- Ba3(BO3)As in P63/mmc: r2SCAN meta-GGA root-mean-square displacement of Ba along one axis at 0 K 0.040 Å, root-mean-square displacement of B along one axis at 0 K 0.055 Å, root-mean-square displacement of As along one axis at 0 K 0.048 Å, root-mean-square displacement of O along one axis at 0 K 0.063 Å
- La2MnS6Ti in P2_1/c: r2SCAN meta-GGA root-mean-square displacement of La along one axis at 0 K 0.040 Å, root-mean-square displacement of Mn along one axis at 0 K 0.051 Å, root-mean-square displacement of Ti along one axis at 0 K 0.050 Å, root-mean-square displacement of S along one axis at 0 K 0.053 Å
- KPrTe4 in P4/nbm: r²SCAN+rVV10 root-mean-square displacement of K along one axis at 0 K 0.067 Å, root-mean-square displacement of Pr along one axis at 0 K 0.038 Å, root-mean-square displacement of Te along one axis at 0 K 0.042 Å
- gamma-Nb4N3 in I4/mmm: r2SCAN meta-GGA root-mean-square displacement of Nb along one axis at 0 K 0.034 Å, root-mean-square displacement of N along one axis at 0 K 0.051 Å
- SrZr3O4F6 in Fm-3m: r2SCAN meta-GGA root-mean-square displacement of Sr along one axis at 0 K 0.045 Å, root-mean-square displacement of Zr along one axis at 0 K 0.031 Å, root-mean-square displacement of O along one axis at 0 K 0.051 Å, root-mean-square displacement of F along one axis at 0 K 0.060 Å
- Ga2O5Ti in C2/c: r2SCAN meta-GGA root-mean-square displacement of Ga along one axis at 0 K 0.038 Å, root-mean-square displacement of Ti along one axis at 0 K 0.042 Å, root-mean-square displacement of O along one axis at 0 K 0.054 Å
- huntite-type B4LaO12Sc3: r2SCAN meta-GGA root-mean-square displacement of La along one axis at 0 K 0.037 Å, root-mean-square displacement of Sc along one axis at 0 K 0.041 Å, root-mean-square displacement of B along one axis at 0 K 0.052 Å, root-mean-square displacement of O along one axis at 0 K 0.060 Å
- Co(NO3)2·2H2O in P2_1/c: r²SCAN+U+rVV10 root-mean-square displacement of Co along one axis at 0 K 0.046 Å, root-mean-square displacement of N along one axis at 0 K 0.056 Å, root-mean-square displacement of H along one axis at 0 K 0.153 Å, root-mean-square displacement of O along one axis at 0 K 0.069 Å